According to r²SCAN, MgNb2Rh3 in P4/mmm has a unit cell volume of 92.49 Å³ and a number of formula units Z of 1.

At the PBEsol level, CaSc2Sn2 in P4mm shows a unit cell volume (5 atoms) of 169.6 Å³.

According to PBEsol, CrB-type NiB has a unit cell volume of 62.72 Å³ and a number of atoms in the cell of 8.

At the r²SCAN level, YZn10Al2 in Fmmm shows a unit cell volume (52 atoms) of 806.0 Å³.

At the PET-OMat-S+D3(BJ) (machine-learned potential) level, Rb4SnGe3Sb2Bi2 in Cm shows a unit cell volume (24 atoms) of 861.1 Å³ and a volume per atom of 35.88 Å³.

At the r²SCAN level, NaVWO6 in R3 shows a unit cell volume (hexagonal axes) of 322.9 Å³ and a number of formula units Z of 3.

At the r²SCAN+rVV10 level, C5H10ClN3 in P2_12_12_1 shows a unit cell volume of 688.6 Å³ and a number of formula units Z of 4.

According to r²SCAN, hcp Re in P63/mmc has a unit cell volume (2 atoms) of 29.40 Å³ and a volume per atom of 14.70 Å³.

At the PET-OMAD-S+D3(BJ) (machine-learned potential) level, Ta3NbO10 in Amm2 shows a unit cell volume of 472.9 Å³ and a number of formula units Z of 2.

At the r²SCAN level, Sr4Ru4O11 in Pm shows a unit cell volume of 243.0 Å³, a number of atoms in the cell of 19 and a volume per atom of 12.79 Å³.

According to rev-vdW-DF2, rutile SnO2 in P42/mnm has a unit cell volume of 74.38 Å³, a number of atoms in the cell of 6 and a volume per atom of 12.40 Å³.

According to PBEsol, Ce4AsS3 in I4/mmm has a unit cell volume of 365.9 Å³ and a number of formula units Z of 2.